crystal & space group & method & largest ω$_{LO}$ among the polar modes [cm^-1] \\
\hline
Ag$_2$MgSiS$_4$ & I-42m & DFT (r2SCAN) & 543 \\
half-Heusler DyNiBi & - & DFT (r2SCAN) & 177 \\
Sr2ScAlO5 & Ima2 & DFT (r2SCAN) & 874 \\
HgCd$_2$Te$_3$ & Cc & r²SCAN and r²SCAN+rVV10 & 161 \\
VO(SeO$_3$)·H$_2$O & P-1 & r²SCAN+U+rVV10 and HSE06 & 3692 \\
Ba2InGaO5 & Imma & DFT (r2SCAN) & 796 \\
In$_2$SiF$_6$ & Fmmm & r²SCAN and r²SCAN+rVV10 & 822 \\
KCuPO$_4$ & Cmce & r²SCAN and HSE06 & 1206 \\
columbite-type MgNb$_2$O$_6$ & - & DFT (r2SCAN) & 905 \\
C$_8$H$_{22}$Al$_2$F$_2$N$_2$O$_8$P$_2$ & P-1 & r²SCAN and r²SCAN+rVV10 & 3147 \\
SrYO(BO$_3$) & Pnma & DFT (r2SCAN) & 1347 \\
Na2BeB2O5 & C2/c & DFT (r2SCAN) & 1517 \\
ZnIn2SeS3 & P1 & r²SCAN and r²SCAN+rVV10 & 347 \\
ferroelectric Sn$_2$P$_2$S$_6$ & - & DFT (r2SCAN) & 612 \\
Dy2O2S & P-3m1 & DFT (r2SCAN) & 560 \\
Rb$_2$CdO$_2$ & Pbcn & DFT (r2SCAN) & 462 \\